r2SCAN run on Ti4N5 (space group I4/m) finished: λ at the reflectance dip = 440 nm, minimum reflectance of the dip = 33 %
r2SCAN run on YZr2Ru3 (space group P4/mmm) finished: λ at the reflectance dip = 490 nm, minimum reflectance of the dip = 43 %
r2SCAN run on Fe2Rh (space group Cmmm) finished: λ at the reflectance dip = 630 nm, minimum reflectance of the dip = 55 %
r2SCAN run on La2Pd4Ga3Sn (space group P-4m2) finished: λ at the reflectance dip = 410 nm, minimum reflectance of the dip = 33 %
r2SCAN run on YMg2Al9 (space group R-3m) finished: λ at the reflectance dip = 610 nm, minimum reflectance of the dip = 74 %
r2SCAN run on La4CuZn3 (space group P4/mmm) finished: λ at the reflectance dip = 660 nm, minimum reflectance of the dip = 57 %
r2SCAN+rVV10 run on CsPdTe (space group C2/m) finished: λ at the reflectance dip = 530 nm, minimum reflectance of the dip = 15 %
r2SCAN+rVV10 run on InGaTe (space group P3m1) finished: λ at the reflectance dip = 530 nm, minimum reflectance of the dip = 68 %
r2SCAN run on TiFeNiZn (space group F-43m) finished: λ at the reflectance dip = 670 nm, minimum reflectance of the dip = 49 %
r2SCAN run on Mg2Ir3P (space group R-3m) finished: λ at the reflectance dip = 530 nm, minimum reflectance of the dip = 55 %
r2SCAN run on Mg4HfNb3N8 (space group R-3m) finished: λ at the reflectance dip = 660 nm, minimum reflectance of the dip = 7 %
r2SCAN+rVV10 run on LaAg2SnSe4 (space group P2/m) finished: λ at the reflectance dip = 570 nm, minimum reflectance of the dip = 26 %